DFT results

| formula | space group | functional | remark | total magnetic moment [μB per formula unit] |
|---|---|---|---|---|
| RhNiCo | I4mm | DFT-r2SCAN | - | 3.7 |
| tau-MnAl | - | WC | other calculations of this phase find no net moment | 2.32 |